Ga2Ni3Fe3 (Pmmm); r²SCAN; bulk modulus: 178 GPa
InAu6La2 (P-3m1); r²SCAN; lanthanum electric field gradient (Vzz): -5.13 ×10²¹ V/m²; (Vxx − Vyy)/Vzz at the La site: 0.00; magnitude of e²qQ/h at the La site: 25.6 MHz; highest-frequency La NQR line: 5.48 MHz; indium electric field gradient (Vzz): 4.15 ×10²¹ V/m²; (Vxx − Vyy)/Vzz at the In site: 0.00
GaLa3OS5 (Pnma), at T = 600 K; r²SCAN; phonon frequency at which cumulative κ_lat reaches 50% of the total: 45 cm⁻¹; phonon frequency at which cumulative κ_lat reaches 90% of the total: 136 cm⁻¹
Pd5Ti3 (P4/mmm), (112) facet; r²SCAN; workfunction: 4.04 eV